Simulation summary

formula; symmetry; theory; remark; bulk modulus B [GPa]
orthorhombic ErGaMn; Pnma; r2SCAN; -; 77
Mn2Al2Si; P-3m1; HSE06; doubtful; 71